Computed values

Compound & Space group & Case & Functional & Remark & Result \\
\hline
Mg5ZnO6 & C2/m & interstitial Zn & r²SCAN with HSE06 band edges & further charges may be stable & unpaired electrons (charge +2) 0.00; unpaired electrons (charge +1) 1; unpaired electrons (charge 0) 0.00 \\
monoclinic Ba3MoO6 & C2/m & Va_O defect, Wyckoff 4i, at 0.3 0 0.2 in direct coordinates & r²SCAN with HSE06 band edges & further charges may be stable; The perfect crystal gains by a distortion that a defect or a carrier set off in another calculation, so it is probably unstable at 0 K, and these numbers are for the undistorted form & unpaired electrons (charge +2) 0.00; unpaired electrons (charge +1) 1 \\
orthorhombic BeCdSe2 & Pna21 & Cd_i defect & r²SCAN with HSE06 band edges & - & unpaired electrons (charge +2) 0.00; unpaired electrons (charge +1) 1; unpaired electrons (charge 0) 0.00; unpaired electrons (charge -1) 1 \\
orthorhombic Ba2N8Si5 & Pmn21 & K_Ba defect, Wyck. 2a, frac. coords. 0 0.14 0.37 & r²SCAN with HSE06 band edges & further charges may be stable & unpaired electrons (charge 0) 1; unpaired electrons (charge -1) 0.00 \\